{"compound": "Ge11Se81Te8 glass", "method": "r²SCAN+rVV10", "remark": "a learned potential made the glass; this method failed its lab check; its conductivities tend to be low", "Allen-Feldman thermal conductivity (100 K) [W/(m K)]": 0.122, "Allen-Feldman thermal conductivity (150 K) [W/(m K)]": 0.127, "Allen-Feldman thermal conductivity (200 K) [W/(m K)]": 0.130, "Allen-Feldman thermal conductivity (250 K) [W/(m K)]": 0.131, "Allen-Feldman thermal conductivity (400 K) [W/(m K)]": 0.132, "Allen-Feldman thermal conductivity (500 K) [W/(m K)]": 0.132}
{"compound": "Ge26S58Te16 glass", "method": "r²SCAN+rVV10", "remark": "a learned potential made the glass; this method failed its lab check; its conductivities tend to be low", "Allen-Feldman thermal conductivity (600 K) [W/(m K)]": 0.176}
{"compound": "As15Sb19Se66 glass", "method": "r²SCAN+rVV10", "remark": "a learned potential made the glass; this method failed its lab check; its conductivities tend to be low", "Allen-Feldman thermal conductivity (100 K) [W/(m K)]": 0.143, "Allen-Feldman thermal conductivity (150 K) [W/(m K)]": 0.151, "Allen-Feldman thermal conductivity (200 K) [W/(m K)]": 0.154, "Allen-Feldman thermal conductivity (250 K) [W/(m K)]": 0.155, "Allen-Feldman thermal conductivity (400 K) [W/(m K)]": 0.157, "Allen-Feldman thermal conductivity (500 K) [W/(m K)]": 0.157}
{"compound": "amorphous Si90Ba10 oxide", "method": "r²SCAN+rVV10", "remark": "a learned potential made the glass; this method failed its lab check; its conductivities tend to be low", "Allen-Feldman thermal conductivity (600 K) [W/(m K)]": 1.03}